First-principles data

A sheet of InCl3 was studied in HSEsol, where its computed minimum direct energy gap equals 5.325 eV.
Within DFT-HSE06, CsK2InP2 (space group Ibam) is found to have a computed minimum vertical gap between the valence and conduction bands of 1.40 eV and a computed E$_{g}$^SOC of 1.41 eV.
Within r2SCAN+rVV10, AuVTe$_{4}$ (space group #14) is found to have an occupation n_5p per Te atom of 4.3 and a centre of gravity of the occupied Te 5p states with respect to the Fermi energy of -3.56 eV.
Within DFT-r2SCAN, YRu$_{2}$As$_{2}$ (space group #139) is found to have a G of 69.8 GPa, a tensile modulus of 181 GPa, a lateral contraction ratio ν of 0.30, a mass per unit volume of 8.39 g/cm³, a bulk modulus B of 146 GPa and a universal anisotropy factor A$_{U}$ of 0.35.
Cu$_{3}$(SeO$_{3}$)$_{2}$Cl$_{2}$ (space group #12) was studied in r2SCAN+U+rVV10, where its Bader volume averaged over Cu sites equals 10.5 Å^3, its Bader volume averaged over Se sites equals 15.5 Å^3, its Bader volume averaged over Cl sites equals 28.5 Å^3 and its Bader volume averaged over O sites equals 12.5 Å^3.
Nb$_{2}$CS MAX phase was studied in DFT-r2SCAN, where its real part of the relative permittivity at 633 nm equals -12 and its optical dielectric constant (imaginary part, 633 nm) equals 16.
Within DFT-r2SCAN, Ni$_{5}$Rh$_{2}$Ir (space group #139) is found to have an elastic tensor component C$_{11}$ of 387 GPa, an elastic tensor component C$_{12}$ of 143 GPa, an elastic tensor component C$_{13}$ of 180 GPa, an elastic tensor component C$_{33}$ of 307 GPa, an elastic tensor component C$_{44}$ of 147 GPa and an elastic tensor component C$_{66}$ of 80.2 GPa.
Within DFT-r2SCAN, LaRu$_{2}$Si$_{2}$N (space group #139) is found to have an electronic density of states near the Fermi level (within about 0.2 eV) of 0.236 states/eV per atom.
Ti$_{2}$TaMo$_{5}$ (space group #131) was studied in DFT-r2SCAN, where its V/N equals 16 Å³/atom.
Within r2SCAN+rVV10 with HSE06 band edges, S-site N in PdGeS$_{3}$ (space group #12) (Wyckoff position 4i (0.13, 0, 0.97)) is found to have a no-phonon line energy for electron trapping by the defect in charge state 0 of 1.28 eV, a d$_{FC}$ (electron capture, initial charge state 0) of 0.35 eV, a mean phonon energy ħω for electron capture at q = 0 of 38 meV, a lower bound on the HR factor for electron capture at charge 0 of 9.2, a classical NMP barrier (e⁻ capture, initial charge state 0) of 0.62 eV and an emission peak energy for radiative electron capture in charge state 0 of 0.93 eV.
BaTi$_{2}$PdAs$_{4}$ (space group #2) was studied in DFT-r2SCAN, where its V/N equals 21 Å³/atom.
Within DFT-r2SCAN, Mo$_{2}$Fe (space group #164) (under an applied pressure of 2.5 GPa) is found to have an electronic density of states near the Fermi level (within about 0.2 eV) of 0.668 states/eV per atom, a spin polarization around the Fermi energy of 15.46 % and a maximum local spin moment of 2.651 μB.
Na$_{2}$GeBr$_{3}$Cl (space group #38) was studied in DFT (LDA), where its computed energy gap equals 2.6 eV.
Ru$_{2}$SnSi (space group #123) was studied in DFT-r2SCAN, where its Bader volume averaged over Ru sites equals 16.1 Å^3, its Bader volume averaged over Sn sites equals 15.3 Å^3 and its Bader volume averaged over Si sites equals 10.2 Å^3.
SrCaZrPbO6 (space group R3) was studied in WC, where its V/N equals 14 Å³/atom.
Ba$_{2}$Cu$_{2}$ZrSe$_{5}$ (space group #12) was studied in r2SCAN+rVV10, where its elastic tensor component C$_{11}$ equals 77.4 GPa, its elastic tensor component C$_{12}$ equals 39.6 GPa, its elastic tensor component C$_{13}$ equals 41.8 GPa, its elastic tensor component C$_{22}$ equals 112 GPa, its elastic tensor component C$_{23}$ equals 23.6 GPa and its elastic tensor component C$_{33}$ equals 85.0 GPa.